Computed values

The (001) surface of MoTe2 (space group Cmce) (ending in Te over Mo, pattern: 1 of 2 that end so) was studied in r2SCAN+rVV10, where its surface relaxation Δz of the outer Te atoms (relative to the slab center, outward positive) equals 0.00 Å.
Within r2SCAN, face-centered cubic samarium is found to have a Bader volume averaged over Sm sites of 33.7 Å3.
a RuAl(100)/AgIn5Se8(001) junction was studied in r2SCAN+rVV10 (remark: this method failed a lab check: work of separation), where its ideal work of separation (W_sep) equals 2.95 J/m2.
K2LiAlH6 (space group #166) was studied in r2SCAN, where its H2 release energy equals 1.05 eV per molecule and its relative mass loss Δm/m0 for the first H2 release step equals 3.13 %.
Within r2SCAN, AlVO4 (space group I-4) is found to have a theoretical bandgap of 3.82 eV.
Within r2SCAN+rVV10, In2Ga2P3Bi (space group #35) is found to have a cell volume per atom of 25.3 Å^3/atom.
Cd2TeO (space group #115) was studied in LAK (remark: doubtful: it includes the strain energy of another functional's geometry), where its mixing energy relative to CdTe and CdO in the F-43m structure equals 203.5 meV/atom.
Within r2SCAN, La3Pd8Zn (space group #160) is found to have a plasma frequency ωp of 2.55 eV, a square root of the mean-square Fermi velocity of 3.74 ×10⁵ m/s, a figure of merit ρ0λ of 29.0 ×10⁻¹⁶ Ω m², a min. plasma freq. of 2.24 eV, a largest principal value of ωp of 2.70 eV and a ρ0λ along the best axis of 25.7 ×10⁻¹⁶ Ω m².
Np2PuO6 (space group Immm) was studied in r2SCAN, where its cohesive energy per atom equals 6.88 eV atom⁻¹, its mass density equals 11.32 g/cm³ and its formation energy per atom including spin-orbit coupling equals -3.662 eV atom⁻¹.
Within HISS, TaTiN2 (space group P31m) is found to have a cell volume per atom of 10.7 Å^3/atom.
Within r2SCAN+rVV10, a PtSb(10-11)/AlB2-type YSi2(10-10) junction, coincidence cell 3 is found to have an ideal work of separation (W_sep) of 2.46 J/m2, a minimum interfacial distance of 2.32 Å and a junction contact potential of 0.248 eV.
Within r2SCAN+rVV10 with HSE06 band edges, the point defect Ag_Sn in Ag2SnTe2Se (space group #36) (remark: further charges may be stable) is found to have a no. of unpaired electrons for defect charge 0 of 1, a no. of unpaired electrons for defect charge -1 of 2 and a no. of unpaired electrons for defect charge -2 of 1.
Within r2SCAN+rVV10, Ca2Cu (space group #62) (remark: metallic, and in good metals electrons carry most of the heat) is found to have a r²SCAN Wiedemann-Franz electronic thermal conductivity κel at 300 K of 44 W m-1 K-1, a bulk/shear modulus ratio of 2.07, a longitudinal speed of sound of 4.00 km/s, a transverse sound velocity of 2.17 km/s, a Debye-averaged speed of sound of 2.42 km/s, a Debye temperature of 232 K and a glass limit of κ_lat of 0.48 W m-1 K-1.
Within r2SCAN+rVV10 and r2SCAN, SnGeOF2 (space group #12) is found to have a Froehlich coupling parameter of the electron polaron of 3.52, an Eb (electron polaron) of 164 meV, a valence-band Fröhlich constant of 3.87, an Eb (hole polaron) of 181 meV and an average LO phonon energy of 44 meV.
Li on Be's site in Be5Te3Se2 (space group I-4m2) (site 2a at 0 0 0, in the growth that favours it most) was studied in r2SCAN with HSE06 band edges, where its defect formation energy E^f for a mid-gap Fermi level equals -0.20 eV.
Within r2SCAN, ScCr2Al4 (space group #139) is found to have a Curie point temperature of 1010 K, a TMF of 1840 K, a Weiss temperature of -992 K and a spin-wave bandwidth of 439 meV.